Simulation summary

MnRhZn2 (space group Fm-3m, cubic)
functional: r²SCAN
ΔHf: -0.37 eV/atom